Within DFT-r2SCAN, CaEu(OH)2Br2 (P3m1) is found to have a NV (300 K) of 1.1e+21 cm⁻³ and a spacing between the uppermost valence band and the next one of like spin of 0.02 eV.
MgInGaTe4 (110) (I-4) (outermost layer a half-occupied layer of MgGa, subsurface Te) was studied in r2SCAN+rVV10, where its filled surface-state level above Ev equals 0.11 eV, its energy separation of unfilled surface states below the conduction-band bottom equals 0.23 eV and its isotropic surface stress f (tensile positive) equals 0.6 N/m.
Within DFT-HSE06, ThZrTiO6 (Cm) (uniaxial strain ∥ [100]: +1.6%, transverse dimensions constant) (remark: doubtful) is found to have an electron effective mass of 3.20 m_e.
GaAl2B2N5 (Imm2) (at 4 GPa) was studied in DFT-r2SCAN, where its lowest zone-center optical phonon frequency (negative if imaginary) equals 185.5 cm^-1, its average lattice thermal conductivity at room temperature equals 55.30 W m-1 K-1 and its mean phonon thermal conductivity κph at room temperature, excluding phonon-isotope scattering equals 57.75 W m-1 K-1.
Within DFT-HSE06, PbC2O4 (C2/c) is found to have a theoretical bandgap of 4.2 eV.
MoSeS/PdSe2 bilayer was studied in r2SCAN+rVV10 with HSE06 band edges, where its conduction band step from PdSe2 to MoSeS equals -0.604 eV.
NbMn4Sn (F-43m) was studied in DFT-r2SCAN (remark: metallic, and in good metals electrons carry most of the heat), where its ratio of bulk modulus to shear modulus equals 1.38, its P-wave velocity VP equals 4.61 km s⁻¹, its transverse elastic wave velocity vt equals 2.80 km s⁻¹, its average sound velocity equals 3.09 km s⁻¹, its θ_Debye equals 376 K and its minimum lattice contribution to the thermal conductivity equals 0.95 W m-1 K-1.
Within DFT-r2SCAN, ScCoIn2 (Cmcm) is found to have a largest sphere-integrated spin magnetic moment of 1.29 Bohr magnetons.
Within r2SCAN+rVV10, P212121 Ag2SiO3 (001) on top of P63mc CdS (11-20) is found to have a work of separation of 1.15 J m⁻², a closest atomic contact across the interface of 2.20 angstrom and an interfacial dipole shift of -0.494 eV.
HfZr2N4 (Imma) was studied in DFT-r2SCAN, where its incompressibility equals 220 GPa.
Within DFT-r2SCAN, Lu2GeO5 (Pnma) is found to have a phonon cutoff frequency of 847 cm^-1, a highest Γ-point LO phonon wavenumber of 847 cm^-1, a centroid of the phonon DOS of 357 cm^-1, a first-moment Debye temperature of 685 K, a maximum phonon gap width Δω_max of 16 cm^-1 and a zero-point vibrational energy of 66.5 meV atom⁻¹.
C6H12N2Te4Sn (C2/c) was studied in optB88-vdW, where its theoretical bandgap equals 1.5 eV.
CdZnSeTe (Cc) was studied in GW (G0W0 from r2SCAN), where its theoretical bandgap equals 1.9 eV.
Within r2SCAN+U, Na2UBr6 (P-3m1) is found to have a magnetic moment of 0.2 μ_B/atom.
SrCu4In (F-43m) (on the lattice of CaCu4In) was studied in LAK, where its theoretical bandgap equals 0.0 eV.
InAl2P2Bi (Imm2) was studied in DFT-HSE06, where its V/N equals 25 Å³/atom.
A vacant Ag site in stannite Ag2CdSnS4 was studied in DD-RSH-CAM (remark: further charges may be stable), where its (+/-) defect level above the top of the valence band equals 0.33 eV and its (+/-) defect level below the bottom of the conduction band equals 1.41 eV.
NaLi3Cu2Sn2 (P-4m2) was studied in DFT-r2SCAN, where its modulus of rigidity equals 35 GPa and its elastic modulus equals 85 GPa.
Within DFT-r2SCAN, LaMg3AlN4 (P42/m) (spin-unpolarized) is found to have a density of 4.23 g/cc and a cohesive energy per atom of 4.73 eV per atom.
Within r2SCAN+D4, NaZnCdAlSe3S (P1) is found to have an electron effective mass of 0.19 m_e.
Within DFT-HSE06, a Si substitutional on B in Na3BP2 (P21/c) is found to have a (+/0) defect level above the top of the valence band of 0.97 eV, a (+/0) defect level below the bottom of the conduction band of 1.64 eV, a (0/-) defect level above the top of the valence band of 1.47 eV and a (0/-) defect level below the bottom of the conduction band of 1.14 eV.
KYSeS (R3m) was studied in r2SCAN+rVV10, where its valence-band separation Ev1 − Ev2 equals 0.00 eV.
Within DFT-PBEsol, InAlBAs3 (P3m1) (P3m1 order with 50% unlike pairs) is found to have an enthalpy of formation of 0.0 eV per atom.
Os(0001) on Hf-ended SrHfO3(101) (orthorhombic perovskite structure) was studied in r2SCAN+rVV10, where its interfacial distance equals 2.17 angstrom.
Within r2SCAN+rVV10 with HSE06 band edges, R-3m MgAl2Se4(0001) on Fm-3m BaSe(100) is found to have a valence band step from BaSe to MgAl2Se4 of -0.64 eV and a conduction band step from BaSe to MgAl2Se4 of -1.34 eV.
Within DFT-HSE06, MoP (I41md) is found to have a lowest zone-center optical phonon frequency (negative if imaginary) of 152.9 cm^-1.
Within DFT-r2SCAN, Cu2AlSe2S (Cc) is found to have a magnitude of e²qQ/h at the S site of 3.05 MHz and a frequency of the uppermost S NQR line of 1.56 MHz.
NiPdIn4 (P4/mmm) was studied in HSE12s+SOC, where its V/N equals 21 Å³/atom.
Within r2SCAN+U, VF3 (C2/c) is found to have an electron effective mass of 8.80 m_e.
Within DFT-r2SCAN, La2Cu(SeO3)4 (P21/c) is found to have a m*h,∥c of 17 m_e and a hole effective mass along b of 23 m_e.
Pd4NiIn5 (110) (P4/mmm) (9.0 Å thick layer) was studied in DFT-r2SCAN, where its vacuum work function equals 4.5 eV.
When NbN (fcc, Fm-3m) is measured, the resistivity is 78 μΩ cm. When NbN (phase not stated) is measured, the resistivity is 78 μΩ cm. Within DFT-r2SCAN, δ′-NbN is found to have an electrical resistivity along the a axis at room temperature of 20 μΩ-cm and a c-axis resistivity at room temperature of 15 μΩ-cm.